DFT results

Formula, Symmetry, Functional, Remark, Result
trigonal In₃SbTe₂, No. 164, r2SCAN, -, unit cell volume 176.2 Å³; number of atoms in the cell 6
cubic Ni₈N, No. 225, PBEsol, -, unit cell volume 360.4 Å³; number of atoms in the cell 36
tetragonal LuMgSn, No. 139, r2SCAN+rVV10, -, unit cell volume (12 atoms) 288.6 Å³
tetragonal LuInN₂, No. 141, PBEsol, -, unit cell volume (16 atoms) 207.1 Å³
hexagonal FeSbS₂Te₂, No. 187, PET-OMat-S (machine-learned potential), doubtful: it relaxed to a cell whose proportions differ from the given one's by over 8%, unit cell volume 140.1 Å³; number of formula units Z 1
monoclinic Fe₂CoPt₃, No. 10, HSE12s, -, unit cell volume (Z = 1) 87.93 Å³
rhombohedral SrCdF₄, No. 166, PBEsol, -, "unit cell volume (hexagonal axes, Z = 3) 260.0 Å³"
monoclinic Zr₂Co₂NiIr, No. 12, HISS, -, unit cell volume (12 atoms) 170.7 Å³
triclinic SeO, No. 1, r2SCAN+rVV10, -, unit cell volume (48 atoms) 916.3 Å³
ZrGe3O8, Cm, SevenNet-l3i5 (machine-learned potential), -, unit cell volume 294.5 Å³; number of atoms in the cell 24; volume per atom 12.27 Å³
rhombohedral LiBiO₃, No. 148, LDA, -, "unit cell volume (hexagonal axes, Z = 6) 360.1 Å³"
Sn3SSe2Te3, P3m1, rVV10, -, unit cell volume 258.0 Å³; number of atoms in the cell 9